At the r2SCAN level, CsZnBP2O8 (P-1) shows an elastic stiffness constant C44 of 14.6 GPa, an elastic stiffness constant C55 of 18.5 GPa, an elastic stiffness constant C66 of 28.0 GPa, an elastic stiffness constant C14 of 0.3 GPa, an elastic stiffness constant C15 of -5.1 GPa and an elastic stiffness constant C16 of 7.4 GPa.